Calculated properties

At the DFT-r2SCAN level, ZrTa3N2 [P31m] shows a volume of the unit cell (Z = 3) of 249.3 Å³. According to DFT-r2SCAN, Ca7PbNb8F48 [R3m] has a volume of the unit cell (hexagonal axes) of 3650 Å³, a number of atoms in the cell of 192 and a volume per atom of 19.01 Å³. At the DFT-PBEsol level, trigonal Cs3Bi2Cl9 [P-3m1] shows a volume of the unit cell (Z = 1) of 469.6 Å³ and a volume per atom of 33.54 Å³. According to PET-OMat-S (machine-learned potential), Sr2MoTiO6 [P4/mmm] has a volume of the unit cell of 128.4 Å³, a number of formula units Z of 1 and a volume per atom of 12.84 Å³. At the LAK level, hexagonal YAlO3 [P63/mmc] shows a volume of the unit cell of 119.8 Å³ and a number of formula units Z of 2. At the r²SCAN+D4 level, Sb2OS2 [Pnma] shows a volume of the unit cell of 482.0 Å³ and a number of atoms in the cell of 20. According to DFT-r2SCAN, Rh4AlSi3 [R3] has a volume of the unit cell (hexagonal axes, Z = 3) of 313.9 Å³ and a volume per atom of 13.08 Å³. At the DFT-r2SCAN level, SrPt2Si2 [P4/nmm] shows a volume of the unit cell of 183.3 Å³, a number of atoms in the cell of 10 and a volume per atom of 18.33 Å³. According to DFT-r2SCAN, BaLaZnNbO6 [P1] has a volume of the unit cell of 132.5 Å³ and a number of formula units Z of 1. At the DFT-PBEsol level, Mg2ScWS3O3 [P1] shows a volume of the unit cell of 155.7 Å³ and a number of formula units Z of 1. At the DFT-r2SCAN level, Hf5Ga2C3 [R-3m] shows a volume of the unit cell (hexagonal axes, 30 atoms) of 464.4 Å³. At the r²SCAN-L level, CuHf2Sb3 [P-4m2] shows a volume of the unit cell of 130.9 Å³ and a number of atoms in the cell of 6.